Simulation summary

compound, space group, theory, result
CaPd3PtB, P6/mmm, DFT (r2SCAN), resistivity times mean free path along worst axis 22.6 ×10⁻¹⁶ Ω m²
Pd3Pt4In2, C2/m, DFT (r2SCAN), resistivity times mean free path along worst axis 14.1 ×10⁻¹⁶ Ω m²
TiIrSi, Pnma, DFT (r2SCAN), resistivity times mean free path along worst axis 23.9 ×10⁻¹⁶ Ω m²
La6Sc2Mg, C2/m, DFT (r2SCAN), resistivity times mean free path along worst axis 42.1 ×10⁻¹⁶ Ω m²
NbPt6Al, P4/mmm, DFT (r2SCAN), resistivity times mean free path along worst axis 48.2 ×10⁻¹⁶ Ω m²
ScMgRhIn3, Pmma, DFT (r2SCAN), resistivity times mean free path along worst axis 34.3 ×10⁻¹⁶ Ω m²
FePd3Cu2, P4/mmm, DFT (r2SCAN), resistivity times mean free path along worst axis 16.3 ×10⁻¹⁶ Ω m²; spin polarisation of current 59 %
La4IrTeS2, P2/m, r²SCAN+rVV10, resistivity times mean free path along worst axis 44.3 ×10⁻¹⁶ Ω m²
Sc4Ni13C4, Cmmm, DFT (r2SCAN), resistivity times mean free path along worst axis 26.4 ×10⁻¹⁶ Ω m²
Ti2Zn5Sn, Pbam, DFT (r2SCAN), resistivity times mean free path along worst axis 18.8 ×10⁻¹⁶ Ω m²
CaAg2BiSb, P4/nmm, r²SCAN+rVV10, resistivity times mean free path along worst axis 292 ×10⁻¹⁶ Ω m²
Mg4PdAu5, C2/m, DFT (r2SCAN), resistivity times mean free path along worst axis 14.9 ×10⁻¹⁶ Ω m²
Zr2Rh3Zn, P-3m1, DFT (r2SCAN), resistivity times mean free path along worst axis 14.8 ×10⁻¹⁶ Ω m²
Mg4HfPd5, P4/mmm, DFT (r2SCAN), resistivity times mean free path along worst axis 11.0 ×10⁻¹⁶ Ω m²
La5Ru2Ag2, Cmce, DFT (r2SCAN), resistivity times mean free path along worst axis 51.4 ×10⁻¹⁶ Ω m²
Hf5Ti, P-62m, DFT (r2SCAN), resistivity times mean free path along worst axis 19.4 ×10⁻¹⁶ Ω m²
YRh2Ga3, Cmcm, DFT (r2SCAN), resistivity times mean free path along worst axis 21.1 ×10⁻¹⁶ Ω m²
Hf5Ru4Cu, P4/mmm, DFT (r2SCAN), resistivity times mean free path along worst axis 31.5 ×10⁻¹⁶ Ω m²
Sr2RhCuAl4, Amm2, DFT (r2SCAN), resistivity times mean free path along worst axis 23.6 ×10⁻¹⁶ Ω m²
HgCrCl3, R-3, r²SCAN+U+rVV10, resistivity times mean free path along worst axis 747 ×10⁻¹⁶ Ω m²; spin polarisation of current 18 %
TiPd2Bi, P4/mmm, DFT (r2SCAN), resistivity times mean free path along worst axis 15.5 ×10⁻¹⁶ Ω m²
Ca8CuIn2, C2/m, DFT (r2SCAN), resistivity times mean free path along worst axis 45.4 ×10⁻¹⁶ Ω m²
Ba2Zn6Ge3, P-62m, DFT (r2SCAN), resistivity times mean free path along worst axis 78.4 ×10⁻¹⁶ Ω m²
La10Sn3Sb3, P-62m, DFT (r2SCAN), resistivity times mean free path along worst axis 55.4 ×10⁻¹⁶ Ω m²; spin polarisation of current 69 %